FrCdCl3 (space group #194) / DFT (PBEsol) / frequency of the lowest Γ-point optical mode (negative values denote imaginary frequencies): 20.56 cm⁻¹ / average high-frequency dielectric constant: 3.172 / orientationally averaged refractive index in the long-wavelength limit: 1.781 / linear birefringence (e-ray index minus o-ray index): 0.058
β-PbO2 / MACE-MPA-0 (machine-learned potential) / frequency of the lowest Γ-point optical mode (negative values denote imaginary frequencies): 67.35 cm⁻¹